Pt2ZnSi2 [C2/m, No. 12]
functional: r2SCAN meta-GGA
Zn-site Vzz: -11.1 ×10²¹ V/m²
Zn-site field-gradient asymmetry parameter: 0.48
size of the Zn NMR quadrupolar coupling CQ: 32.9 MHz
position of the highest-frequency peak in the zinc NQR spectrum: 9.47 MHz
Si-site Vzz: 2.63 ×10²¹ V/m²